DFT results

Formula; Space group; System; Functional; Remark; Result; measured
C34H16; P21/c; -1.5% biaxial strain in the (001) plane; r2SCAN+D3(BJ); -; average electron effective mass 1.19 m_0; -
CuAlSSe; I212121; -; DFT-HSE06; -; E_f -0.89 eV/atom; -
tetragonal MoO2(001) on InSe(0001) (P63/mmc); -; -; r2SCAN+rVV10 with HSE06 band edges; this method failed a lab check: a barrier's change between two metals on one substrate; "Φ_Bn -0.264 eV; Φ_Bp 1.39 eV"; -
BaLaAs2S6; P21/c; -; r2SCAN+rVV10 shifted to the HSE06 gap; -; "index of refraction for b-polarized light (589 nm) 2.71; refractive index at 589 nm for light polarized at 29° to a 2.72; refractive index at 589 nm at 33° to the c axis 2.93"; -
bismuth sulphide; R-3m; -; r2SCAN shifted to the HSE06 gap+SOC; -; "calculated onset energy in excess of the band gap E_g 0.16 eV; absorption threshold for vertical transitions at α = 10 μm⁻¹ 1.68 eV; coefficient of direct absorption for 589 nm light 25 per μm; ideal solar cell efficiency for a 0.5 μm thick absorber with direct absorption only 19.1 %"; -
La4AgAuN; Cmcm; -; DFT-r2SCAN; -; "Im ε_inter at ħω = 3 eV 6.5; Im ε_inter at ħω = 5 eV 6.6"; -
La6RhGe2S14; P1; -; r2SCAN shifted to the HSE06 gap; -; "calculated onset energy in excess of the band gap E_g 0.77 eV; absorption threshold for vertical transitions at α = 10 μm⁻¹ 3.33 eV; coefficient of direct absorption for 589 nm light 0.34 per μm; ideal solar cell efficiency for a 0.5 μm thick absorber with direct absorption only 13.9 %"; -
TiFeCo2Ir2Ga2; P-4m2; -; DFT-r2SCAN; -; "mean Bader effective charge Q_B of Ti 1.51 e; mean Bader effective charge Q_B of Fe 0.63 e; mean Bader effective charge Q_B of Co -0.04 e; mean Bader effective charge Q_B of Ir -1.50 e; mean Bader effective charge Q_B of Ga 0.47 e"; -
CsRbAlF6; P3m1; -; DFT-r2SCAN; -; "plasma energy ħω_p 0.43 eV; root mean square (RMS) electron velocity on the Fermi surface 0.28 ×10⁵ m/s; λ × ρ_0 80.2 ×10⁻¹⁶ Ω m²; min. plasma freq. 0.27 eV; largest principal value of ω_p 0.49 eV; figure of merit ρλ along the optimal transport axis 63.3 ×10⁻¹⁶ Ω m²"; -
LaIrSiC; P4/nmm; -; DFT-HSE06; -; E_f -0.75 eV/atom; -
Co2TaSn; Fm-3m; double counting: fixed, bands: r2scan, kelvin: 600; r2SCAN+DMFT at 600 K with a fixed double counting, paramagnetic, with an assumed rate for phonons; with mostly assumed scattering; ρ(T = 600 K) calculated within DMFT 103 μΩ·cm; -
Na2Sr2US6; C2/m; -; r2SCAN+rVV10; -; "number of electrons in occupied 6d states per U atom 2.9; number of electrons in occupied 5f states per U atom 2.7; DOS-weighted average of E − E_VBM over occupied U 5f states -1.03 eV; number of electrons in occupied 3p states per S atom 4.8; DOS-weighted average of E − E_VBM over occupied S 3p states -1.41 eV"; -
Rb3CdBr5; I4/mcm; -; r2SCAN+rVV10; -; "energy above the convex hull 28 meV/atom; cohesion energy 2.92 eV/atom; ρ 4.05 g/cm3"; -
CrRh6Ag; P4/mmm; -; AM05; -; magnetization M 0.05 μB per atom; -
CdBe4Te5; I-4m2; P on Te's site; r2SCAN+rVV10, against HSE06's band edges; -; "acceptor level above the VBM 0.21 eV; distance of the deepest charge transition level from the closer band edge 0.21 eV"; -
TaGa2; I4/mmm; -; DFT-r2SCAN; -; magnetization M 0.00 μB per atom; -
CaSb2ZrO6; R3; -; DFT-r2SCAN; doubtful; bulk modulus B_0 64 GPa; -
Sc4PdAl12; Im-3m; -; DFT-r2SCAN; -; "mean Bader effective charge Q_B of Sc 1.36 e; mean Bader effective charge Q_B of Pd -3.39 e; mean Bader effective charge Q_B of Al -0.17 e"; -
CaZr(AsO4)2; I-4m2; -; DFT-r2SCAN; signs depend on the cell's orientation; second-order non-linear optical coefficient d31 -2.88 pm/V; -
gold; R-3m; -; vdW-DF-C09; -; "near-Fermi-level density of states (DOS, window half-width ≈ 0.2 eV) 0.287 states/eV per atom; directionally averaged bare plasma frequency 8.836 eV; ħω_p,ab 8.861 eV; ω_p ∥ c 8.786 eV; direction-averaged resistivity scaling figure of merit (ρ_0λ) 8.516 10⁻¹⁶ Ω m²; in-plane ρλ product 8.296 10⁻¹⁶ Ω m²"; Au (Fm-3m): plasma energy = 9.1 eV (Drude model parameter), plasma energy = 8.83 eV (optical constants), plasma energy = 9 eV (approximate, Drude plasma energy)
LaRu2PN; Cmcm; -; DFT-r2SCAN; -; "Im ε_inter at ħω = 0.5 eV 69; Im ε_inter at ħω = 0.75 eV 44; Im ε_inter at ħω = 1 eV 36; Im ε_inter at ħω = 1.25 eV 27; Im ε_inter at ħω = 1.5 eV 25; Im ε_inter at ħω = 2 eV 21"; -
La3TiBi5; P63/mcm; -; DFT-r2SCAN; -; "ρ 9.26 g/cm3; cohesion energy 4.04 eV/atom; density of states at the Fermi energy 0.335 per eV per atom"; -
Ta32N3; P2/m; -; DFT-r2SCAN; -; volume per atom 17.0 A^3/atom; -
La3Co2In7; Cmmm; -; DFT-r2SCAN; -; volume per atom 25.2 A^3/atom; -
CaHg(SO4)2; P-3m1; -; DFT-r2SCAN; -; "energy above the convex hull 81 meV/atom; cohesion energy 4.28 eV/atom; ρ 4.26 g/cm3; SOC-corrected formation energy -1.677 eV/atom"; -
Heusler Co2HfSn; Fm-3m; neutral Co vacancy, Co-rich; DFT-r2SCAN; -; defect formation enthalpy ΔH_f 0.80 eV; -
Y2Rh9B6; P6/mmm; -; DFT-r2SCAN; -; E_f -0.70 eV/atom; -
Na2Ta2Se3S; P3m1; +2% biaxial strain in the (0001) plane, other dimensions held; DFT-HSE06; -; "calculated E_g (direct) 1.277 eV; directionally averaged hole effective mass (harmonic mean) 0.601 m_0; E_strained − E_unstrained 9.210 meV/atom; mean in-plane stress (negative in compression) 3.838 GPa"; -
La5Ir2Sn2; Cmce; -; DFT-r2SCAN; -; E_f -0.76 eV/atom; -
Bi2CuSbO6; P21/c; -; r2SCAN shifted to the HSE06 gap; -; "refractive index at 589 nm at 52° to the c axis 2.41; index of refraction for b-polarized light (589 nm) 2.41; refractive index at 589 nm for light polarized at 16° to a 2.54"; -
NbRh5Ge; P4/mmm; -; DFT-r2SCAN; -; "Im ε_inter at ħω = 0.5 eV 62; Im ε_inter at ħω = 0.75 eV 46; Im ε_inter at ħω = 1 eV 38; Im ε_inter at ħω = 1.25 eV 34; Im ε_inter at ħω = 1.5 eV 24; Im ε_inter at ħω = 2 eV 25"; -
NiPaSn2S5; Cmc21; -; r2SCAN+rVV10; -; "energy above the convex hull 78 meV/atom; cohesion energy 4.71 eV/atom; ρ 5.39 g/cm3; SOC-corrected formation energy -0.924 eV/atom"; -